crystal, space group, case, method, result, measured
ScPtAgIn, F-43m, -, HSE12, lowest zone-centre optic mode frequency (negative when imaginary) 71.33 cm⁻¹, -
SeS2, P-3m1, -, PBEsol+D3(BJ), cell volume per atom 18.9 Å3/atom, -
ZrSSe, P3m1, "neutral S-on-Se antisite defect (site 1 of 4), 36-atom cell", GW (G0W0@r²SCAN), calculated maximum gap around the Fermi energy 1.044 eV; calculated energy gap between occupied and unoccupied states 1.044 eV, "ZrSSe (P-3m1): band gap = 1.46 eV (single crystal, n-type, approximate)"
La2IrGaSb, P4/mmm, -, MACE-MPA-0 (machine-learned potential), bulk elastic modulus 65 GPa, -